Calculated properties

PBEsol+DMFT run on Ta2FeZn3 [R-3m] (remark: not the ground state) finished: electronic heat capacity coefficient γ = 26.400 mJ/(mol K²)
PBEsol+DMFT run on Ni5Au [P4/mmm] finished: electronic heat capacity coefficient γ = 129.90 mJ/(mol K²)